Formula; Space group; Method; Result
SrNi2AsP; I4mm; r2SCAN meta-GGA; "bare intraband plasma frequency ħω_p 4.66 eV; unscreened plasma energy (minimum over polarisation directions) 3.02 eV; lowest bulk plasmon energy 15.99 eV; plasmonic figure of merit −ε′/ε″ at 633 nm 0.25; solar-weighted absorptance of an optically thick sample 42 %; daylight transmittance of a 10 nm film 51 %"
Sr2IrPdGa4; Amm2; r2SCAN meta-GGA; "bare intraband plasma frequency ħω_p 4.02 eV; unscreened plasma energy (minimum over polarisation directions) 2.98 eV; lowest bulk plasmon energy 12.95 eV; plasmonic figure of merit −ε′/ε″ at 633 nm 0.74; solar-weighted absorptance of an optically thick sample 40 %; daylight transmittance of a 10 nm film 42 %"
NiCu₂S₄; Imma; r2SCAN meta-GGA; "bare intraband plasma frequency ħω_p 3.11 eV; unscreened plasma energy (minimum over polarisation directions) 2.66 eV; lowest bulk plasmon energy 3.95 eV; width Δ(ħω) of the transparency band above the plasmon 0.00 eV; plasmonic figure of merit −ε′/ε″ at 633 nm 0.23; solar-weighted absorptance of an optically thick sample 42 %"
HoZrSb; I4/mmm; r2SCAN+rVV10; "bare intraband plasma frequency ħω_p 3.39 eV; unscreened plasma energy (minimum over polarisation directions) 2.68 eV; lowest bulk plasmon energy 16.37 eV; solar-weighted absorptance of an optically thick sample 50 %; daylight transmittance of a 10 nm film 33 %; width of the energy range where the principal components of Re ε differ in sign 0.00 eV"
ordered CuSe₀.₅S₁.₅; Pm; r2SCAN meta-GGA; "bare intraband plasma frequency ħω_p 4.74 eV; unscreened plasma energy (minimum over polarisation directions) 4.18 eV; lowest bulk plasmon energy 1.97 eV; width Δ(ħω) of the transparency band above the plasmon 0.00 eV; plasmonic figure of merit −ε′/ε″ at 633 nm 0.05; solar-weighted absorptance of an optically thick sample 50 %"
LaMn2C2; I4/mmm; r2SCAN meta-GGA; "bare intraband plasma frequency ħω_p 3.74 eV; unscreened plasma energy (minimum over polarisation directions) 3.13 eV; lowest bulk plasmon energy 11.88 eV; plasmonic figure of merit −ε′/ε″ at 633 nm 0.12; solar-weighted absorptance of an optically thick sample 48 %; daylight transmittance of a 10 nm film 34 %"
ZnPt₂V; P4/mmm; r2SCAN meta-GGA; "bare intraband plasma frequency ħω_p 4.17 eV; lowest bulk plasmon energy 23.38 eV; solar-weighted absorptance of an optically thick sample 39 %; daylight transmittance of a 10 nm film 17 %; ⟨ε2^inter⟩ (800–2500 nm) 42"
In₃PdNi₂Mg₃; P-62m; r2SCAN meta-GGA; "bare intraband plasma frequency ħω_p 4.86 eV; unscreened plasma energy (minimum over polarisation directions) 4.53 eV; lowest bulk plasmon energy 12.08 eV; plasmonic figure of merit −ε′/ε″ at 633 nm 0.16; solar-weighted absorptance of an optically thick sample 35 %; daylight transmittance of a 10 nm film 23 %"
ordered BaZnGe₀.₅Si₀.₅; P-6m2; r2SCAN meta-GGA; "bare intraband plasma frequency ħω_p 1.99 eV; unscreened plasma energy (minimum over polarisation directions) 1.14 eV; lowest bulk plasmon energy 10.72 eV; solar-weighted absorptance of an optically thick sample 59 %; daylight transmittance of a 10 nm film 41 %; width of the energy range where the principal components of Re ε differ in sign 0.00 eV"
Bi₂In₂PtSe₂; C2/m; r2SCAN+rVV10; "bare intraband plasma frequency ħω_p 3.26 eV; unscreened plasma energy (minimum over polarisation directions) 2.26 eV; lowest bulk plasmon energy 15.09 eV; solar-weighted absorptance of an optically thick sample 53 %; daylight transmittance of a 10 nm film 23 %; width of the energy range where the principal components of Re ε differ in sign 0.00 eV"
YPt7; Fm-3m; r2SCAN meta-GGA; "bare intraband plasma frequency ħω_p 5.76 eV; lowest bulk plasmon energy 22.66 eV; plasmonic figure of merit −ε′/ε″ at 633 nm 0.84; solar-weighted absorptance of an optically thick sample 28 %; daylight transmittance of a 10 nm film 29 %; ⟨ε2^inter⟩ (800–2500 nm) 57"
Rh₄LaO₈; R-3m; r2SCAN meta-GGA; "bare intraband plasma frequency ħω_p 0.59 eV; unscreened plasma energy (minimum over polarisation directions) 0.07 eV; lowest bulk plasmon energy 9.73 eV; solar-weighted absorptance of an optically thick sample 79 %; daylight transmittance of a 10 nm film 79 %; width of the energy range where the principal components of Re ε differ in sign 0.09 eV"